At the GGA-PBEsol level, As4 Ge1 Si1 Zn2 (I-42m, tetragonal) shows a formation energy from the elements of -0.1 eV per atom.

At the optB86b-vdW level, Ba1 Se3 Y2 (P-3m1, trigonal) shows a formation energy from the elements of -1.9 eV per atom.